Nb3Te5Se (space group Cm, monoclinic)
functional: HSE06+D3(BJ)
formation energy per atom: -0.61 eV atom⁻¹

Ba2Au4BiSb3 (space group P-4m2, tetragonal)
functional: r2SCAN+rVV10
⟨ε2^inter⟩ (800–2500 nm): 19